DFT (r2SCAN) run on RbNaZnS2 [#15] finished: unit cell volume (20 atoms) = 507.8 Å³
DFT (r2SCAN) run on CaPdAlGe [#160] finished: unit cell volume (hexagonal axes) = 250.6 Å³, number of formula units Z = 3
DFT (r2SCAN) run on LuIn2 [Cmmm] finished: unit cell volume = 288.7 Å³, number of atoms in the cell = 12
DFT (LDA) run on fluorite-type GeO2 finished: unit cell volume (12 atoms) = 108.5 Å³
DFT (LDA) run on AuSb2 [#205] finished: unit cell volume = 297.6 Å³, number of formula units Z = 4, volume per atom = 24.80 Å³
DFT (r2SCAN) run on LiMg2La [Fm-3m] finished: unit cell volume = 425.1 Å³, number of atoms in the cell = 16, volume per atom = 26.57 Å³
rev-vdW-DF2 run on 2H-TaTe2 finished: unit cell volume = 162.2 Å³, number of atoms in the cell = 6, volume per atom = 27.04 Å³
DFT (PBE) run on MgZn3O4 [#7] finished: unit cell volume = 197.3 Å³, number of atoms in the cell = 16
PET-OMat-S (machine-learned potential) run on Cs3RbS2 [#115] finished: unit cell volume = 269.9 Å³, number of atoms in the cell = 6, volume per atom = 44.98 Å³
DFT (r2SCAN) run on MgCd4Se5 [#119] finished: unit cell volume = 566.8 Å³, number of formula units Z = 2
DFT (r2SCAN) run on Lu2ZnGaGeAsO2 [#160] finished: unit cell volume (hexagonal axes, Z = 3) = 406.8 Å³, volume per atom = 16.95 Å³
DFT (LDA) run on NiPd2In3 [#164] finished: unit cell volume = 96.11 Å³, number of atoms in the cell = 6
DFT (r2SCAN) run on InGaTe3 [P21/c] finished: unit cell volume = 695.6 Å³, number of atoms in the cell = 20
PBE+D3(BJ) run on CuBiNF [#156] finished: unit cell volume = 61.63 Å³, number of formula units Z = 1
DFT (r2SCAN) run on Rh3Te8 [#10] finished: unit cell volume (Z = 1) = 283.2 Å³
SCAN run on In [Pm-3m] finished: unit cell volume = 27.31 Å³, number of atoms in the cell = 1
DFT (r2SCAN) run on ScPdSi [P63/mmc] finished: unit cell volume (Z = 2) = 98.84 Å³
DFT (r2SCAN) run on Mn2Co4Ga [#71] finished: unit cell volume (Z = 8) = 645.7 Å³
DFT (PBEsol) run on KLiO [#129] finished: unit cell volume = 77.03 Å³, number of formula units Z = 2, volume per atom = 12.84 Å³
PET-OMAD-S (machine-learned potential) run on K3BrI2 [P4/mmm] finished: unit cell volume (Z = 1) = 212.2 Å³
MS0 run on Hf2Ru [#123] finished: unit cell volume = 108.7 Å³, number of atoms in the cell = 6, volume per atom = 18.11 Å³
DFT (PBEsol) run on WSiC2 [#186] finished: unit cell volume = 92.42 Å³, number of atoms in the cell = 8
DFT (r2SCAN) run on Ta2Os3Si [#194] finished: unit cell volume = 182.5 Å³, number of atoms in the cell = 12
SevenNet-0 (machine-learned potential) run on BaPbH6 [#166] finished: unit cell volume (hexagonal axes) = 331.2 Å³, number of atoms in the cell = 24
DFT (r2SCAN) run on PtAgIn4 [#123] finished: unit cell volume (6 atoms) = 137.1 Å³
DFT (LDA) run on Cd2HgZnSe4 [#82] finished: unit cell volume (16 atoms) = 416.1 Å³
LAK run on SiSn [#119] finished: unit cell volume = 88.42 Å³, number of formula units Z = 2, volume per atom = 22.10 Å³
hybrid DFT (HSE06) run on Ag2BiBr2F3 [#12] finished: unit cell volume (Z = 4) = 814.4 Å³
r²SCAN+rVV10 run on Bi2Te3 [#62] finished: unit cell volume = 703.8 Å³, number of atoms in the cell = 20
DFT (r2SCAN) run on In3Te4 [#227] finished: unit cell volume (Z = 8) = 1932 Å³, volume per atom = 34.51 Å³
DFT (r2SCAN) run on HfF4 [#139] finished: unit cell volume (Z = 2) = 132.2 Å³
SevenNet-0 (machine-learned potential) run on CaPtGe [#44] finished: unit cell volume (12 atoms) = 245.4 Å³